First-principles data

We ran r2SCAN on AcRuO3 [Pm-3m, cubic] and found that its volume of the unit cell is 64.65 Å³ and its number of atoms in the cell is 5.
When CaSnBi2 [I-42d, tetragonal] is calculated with r2SCAN, the volume of the unit cell (16 atoms) is 654.2 Å³.
We ran r2SCAN on CuRuO3 [P-1] and found that its volume of the unit cell is 108.4 Å³ and its number of formula units Z is 2.
When CaZrN2 [Imma] is calculated with r2SCAN, the volume of the unit cell is 419.6 Å³ and the number of formula units Z is 8.
We ran r2SCAN on RhPt5Zn4 [P4/mmm] and found that its volume of the unit cell is 142.8 Å³, its number of atoms in the cell is 10 and its volume per atom is 14.28 Å³.
We ran MACE-MPA-0 (machine-learned potential) on ScHfRhCo [F-43m] and found that its volume of the unit cell is 261.8 Å³, its number of formula units Z is 4 and its volume per atom is 16.36 Å³.
We ran SevenNet-l3i5 (machine-learned potential) on PtNi3Ge2Si2 [P4mm, tetragonal] and found that its volume of the unit cell (8 atoms) is 106.7 Å³ and its volume per atom is 13.33 Å³.
When MnCoPd2Ni2 [P2/m, monoclinic] is calculated with PBEsol, the volume of the unit cell (6 atoms) is 73.67 Å³.